DFT results

| Crystal | Symmetry | Case | Method | Remark | Result | measured |
|---|---|---|---|---|---|---|
| Ti4MnIr | P4/mmm | - | DFT-r2SCAN | - | V_zz(Mn) 1.34 ×10²¹ V/m²; quadrupole asymmetry parameter for manganese 0.00; abs(C_Q) for Mn 10.7 MHz; highest pure quadrupole resonance frequency of manganese 3.21 MHz | - |
| LiCu(SO4)F | C2/c | - | DFT-r2SCAN | - | electron effective mass for density of states calculations 16 m_e; effective density of states for electrons at T = 300 K 1.6e+21 cm⁻³; ΔE to next CB (same spin) 0.00 eV; hole mass 43 m_e; valence-band density-of-states effective mass 16 m_e; valence band effective density of states N_v at 300 K 1.6e+21 cm⁻³ | - |
| B2 CsBr | - | - | r2SCAN+D3 | - | E_form -2.06 eV/atom | formation enthalpy = -94.3 kcal/mol, or -2.04 eV/atom (CsCl type, 298 K) |
| C12H4Cl3O5S5 | P-1 | - | r2SCAN+rVV10 | - | occupation n_3p per S atom 3.2; VBM-referenced center of mass of the occupied S 3p partial DOS -5.18 eV; occupation n_3p per Cl atom 4.9; VBM-referenced center of mass of the occupied Cl 3p partial DOS -4.45 eV | - |
| LiZnGa3As4 | P-42m | - | DFT-r2SCAN | - | calculated bandgap 0.71 eV | - |
| HoAgTe2 | P-421m | - | r2SCAN and r2SCAN+rVV10 | - | max. EO coefficient r_ij 1.17 pm/V; maximum n³r 35.8 pm/V; max. EO figure of merit n³r/ε_r (ε_r parallel to the field) 1.98 pm/V | - |
| C9H8ClCoN3O3 | Cc | - | DFT-HSE06 | - | calculated minimum direct energy gap 3.57 eV | - |
| Cs3RbCr2O8 | P-3m1 | - | r2SCAN shifted to the HSE06 gap | - | threshold energy for direct absorption of 1 per micrometer 4.61 eV; calculated energy difference ΔE (absorption onset minus band gap) 0.05 eV; threshold energy for direct absorption of 10 per micrometer 4.70 eV; α_direct at λ = 589 nm 0.00 per μm; ideal PCE at 0.5 μm absorber thickness (direct transitions only) 0.0 % | - |
| Cs3Cu2I5 | Pnma | - | HSEsol | - | calculated minimum direct energy gap 3.76 eV | band gap = 3.8 eV (single crystal) |
| Cs2P3(001)/rhombohedral Al2O3(01-12) interface | - | - | r2SCAN+rVV10 | - | ideal work of separation 0.186 J m-2; minimum atom–atom distance between film and substrate 3.23 angstrom; interfacial dipole -0.457 eV | - |
| NiPtSn2 | P-3m1 | - | DFT-r2SCAN | - | L* value 78; CIELAB a* (+ red, − green) 2; CIE 1976 b* coordinate 0.00; chroma C* 2 | - |
| KNpS3 | Pm-3m | - | r2SCAN+rVV10 | - | interband imaginary permittivity ε″ at 0.5 eV 10; interband imaginary permittivity ε″ at 0.75 eV 9.7; interband imaginary permittivity ε″ at 1 eV 4.8; interband imaginary permittivity ε″ at 1.25 eV 3.8; interband imaginary permittivity ε″ at 1.5 eV 4.6; interband imaginary permittivity ε″ at 2 eV 5.1 | - |
| ScCu4Zn2 | I4/mmm | - | DFT-r2SCAN | - | real part of the dielectric constant at a wavelength of 633 nm -12; optical dielectric constant (imaginary part, 633 nm) 14 | - |
| Ba3Ir4Sn4 | I-43m | - | PBEsol with spin–orbit coupling | - | square root of the mean-square Fermi velocity 0.28 ×10⁶ m/s; logarithmic average phonon frequency ω_log 11 meV; coupling-weighted RMS phonon energy 13 meV; electron-phonon coupling constant λ times mean square phonon energy 71 meV²; energy below which phonons contribute 50% of the EPC constant λ 11 meV; ħω_max 27 meV | - |
| NdGaO3 | Pnma | - | r2SCAN, harmonic | without LO-TO splitting | highest-frequency Γ mode without LO–TO splitting 695 cm⁻¹ | - |
| SbBO3 | - | sheet | DFT-HSE06 | - | ionization energy 6.77 eV | - |
| PtNbSe4 | P2/m | on the lattice of ZrNbSe4 | rVV10 | without LO-TO splitting | highest-frequency Γ mode without LO–TO splitting 226 cm⁻¹ | - |
| Ca2MnPd4As3 | P-4m2 | - | DFT-r2SCAN | - | nearest-neighbour bond length d(Pd–As) 2.42 angstrom; nearest-neighbour bond length d(Mn–Pd) 2.59 angstrom; nearest-neighbour bond length d(Ca–As) 3.14 angstrom | - |
| Y6MnSn2 | P-62m | - | DFT-r2SCAN | - | (ρλ)_max (worst transport axis) 80.8 ×10⁻¹⁶ Ω m²; charge-current spin polarization P_j 35 % | - |
| MgHg2Se3 | Cc | - | revTPSS | - | calculated bandgap 0.37 eV | - |
| BaCF | C2/m | +2.4% biaxial strain in the (001) plane, other dimensions held | DD-RSH-CAM | - | calculated bandgap 6.70 eV | - |
| La3Al2RhO9 | P-3m1 | - | DFT-r2SCAN | - | energy above hull (E_hull) 43 meV per atom; atomization energy per atom 6.50 eV/atom; calculated density 7.03 g/cm3 | - |
| Ti2Pt2Cu | P4/mbm | - | DFT-r2SCAN | - | calculated band gap in the presence of spin-orbit coupling 0.00 eV | - |
| Ti4NbN5 | I4/mmm | - | DFT-r2SCAN | - | E_form -1.81 eV/atom | - |
| MgSc2Fe | P4/mmm | +2% biaxial strain in the (001) plane, other dimensions held | DFT-r2SCAN | - | lowest zone-center optical phonon frequency (negative if imaginary) 133.4 cm⁻¹ | - |
| FrUSe2 | P63/mmc | - | DFT-HSE06 | - | calculated bandgap 0.60 eV | - |
| Mg3Au | P63cm | - | DFT-r2SCAN | - | absorption cross section per unit volume of a small sphere in water from 400 to 700 nm 13 μm²/μm³; absorption cross section per unit volume of a small sphere in water from 700 to 1350 nm 3.6 μm²/μm³ | - |
| Ag2BiGaSe4 | P-1 | C2/m order | DFT-PBEsol | - | V/N 21.6 Å³/atom | - |
| Ti5Mn7 | P-3m1 | - | DFT-r2SCAN | - | calculated density 6.02 g/cm3; atomization energy per atom 3.93 eV/atom; DOS at the Fermi level 0.65 per eV per atom | - |
| CuInTiTe3 | P21/m | - | r2SCAN+rVV10 | - | V/N 26.1 Å³/atom | - |
| Ti | P6/mmm | - | mBEEF | - | DOS within ~0.4 eV of E_F 1.049 states/eV per atom | - |
| NbO(PO4) | C2/m | - | DFT-r2SCAN | - | E_form -2.65 eV/atom | - |